Be2SeS in Pna21 by HSE06 => cell volume 250.1 Å³, number of formula units Z 4
layered hexagonal AlN in P63/mmc by PBEsol => volume of the conventional unit cell (Z = 2) 39.08 Å³, volume per atom 9.770 Å³
Pd2SnRuTe6 in P21/m by r²SCAN+rVV10 => unit cell volume (Z = 6) 1474 Å³
C₇H₄FO₅PZn₂ in P2₁/c, No. 14 by r²SCAN+rVV10 => unit-cell volume 894.4 Å³, number of formula units Z 4, volume per atom 11.18 Å³
Zn3HgS2Se2 in R3m by Stillinger-Weber (force field) => unit cell volume (hexagonal axes) 544.2 Å³, number of formula units Z 3
C₁₇H₁₅AsO₄ in P1, No. 1 by r²SCAN+D3(BJ)-ATM => cell volume 353.4 Å³, number of formula units Z 1
CoW2Ge3Si3 in I4mm by PBEsol => cell volume 244.7 Å³, number of formula units Z 2, volume per atom 13.59 Å³
magnesium niobium sulfide MgNb₂S₄ in Pnnm, No. 58 by r²SCAN+rVV10 => unit cell volume (Z = 2) 250.5 Å³
ZnSbS in Pnma by LDA => unit cell volume (12 atoms) 294.0 Å³, volume per atom 24.50 Å³
GeSi2C3 in Cm by GFN1-xTB (tight binding) => unit-cell volume (12 atoms) 143.8 Å³
cesium gallium fluoride CsGaF₄ in I4̄m2, No. 119 by LDA => volume of the conventional unit cell 213.0 Å³, number of atoms in the cell 12, volume per atom 17.75 Å³
MnFe₄CoRh₂ intermetallic in P4mm, No. 99 by r²SCAN => volume of the conventional unit cell (8 atoms) 101.8 Å³
Co₃AgAu₃ intermetallic in I4mm, No. 107 by PET-OMat-S (machine-learned potential) => unit cell volume (Z = 2) 209.8 Å³, volume per atom 14.98 Å³
Fe₂YSiC in Cmcm, No. 63 by PBE => volume of the unit cell (20 atoms) 263.8 Å³
strontium palladium oxide Sr₂PdO₄ in Cmmm, No. 65 by vdW-DF3-opt1 => cell volume 231.8 Å³, number of atoms in the cell 14, volume per atom 16.56 Å³
FeCo₂Pd intermetallic in P4/mmm, No. 123 by EAM (force field) => cell volume 49.48 Å³, number of formula units Z 1
In₄AlPBi₄ in I4̄m2, No. 119 by PET-OMAD-S (machine-learned potential) => unit cell volume (Z = 2) 677.6 Å³
silver manganese tin sulfide Ag₂MnSnS₄ in I4̄, No. 82 by HSE06 => conventional cell volume 384.2 Å³, number of atoms in the cell 16, volume per atom 24.01 Å³
CoCu intermetallic in Pm3̄m, No. 221 by PBEsol => unit cell volume 21.89 Å³, number of atoms in the cell 2, volume per atom 10.95 Å³
Cu3Au-type Pt₃Ti by PBEsol => cell volume V (4 atoms) 59.24 Å³
barium gold indium silicide BaAuIn₂Si in I4mm, No. 107 by PBEsol => unit cell volume 244.2 Å³, number of atoms in the cell 10
Si₅Ge₃ in P4̄3m, No. 215 by LDA => volume of the conventional unit cell (8 atoms) 166.1 Å³
indium gallium aluminum oxide In₂GaAlO₆ in Cm, No. 8 by SevenNet-l3i5+D3(BJ) (machine-learned potential) => unit cell volume 237.4 Å³, number of formula units Z 2
ZrTiAl₆ intermetallic in P6̄m2, No. 187 by MS1 => volume of the unit cell 133.4 Å³, number of atoms in the cell 8